DFT results

We ran r2SCAN+rVV10 shifted to the HSE06 gap on C10H13BrO4S (P-1) and found that its long-wavelength index of refraction is 1.70, its ion-clamped dielectric constant is 2.88, its optical constant n at 589 nm is 1.72, its double refraction at long wavelengths is 0.082, its birefringence at 589 nm is 0.095 and its Abbe value is 41.
When B4N2PAs (P3m1) is calculated with rSCAN, the near-Fermi-level density of states (DOS, window half-width ≈ 0.2 eV) is 0.046 states/eV per atom.
We ran BLYP on SrAu4Sn (F-43m) and found that its calculated energy separation between the highest filled and lowest empty states is 0.000 eV.
We ran r2SCAN+rVV10 on glassy Zr0.64Ta0.36Ox (remark: a learned potential made the glass; this method failed its lab check; its conductivities tend to be low) and found that its thermal conductivity at 300 K from Allen-Feldman theory is 0.891 W/m·K and its thermal diffusivity (300 K) is 0.363 mm²/s.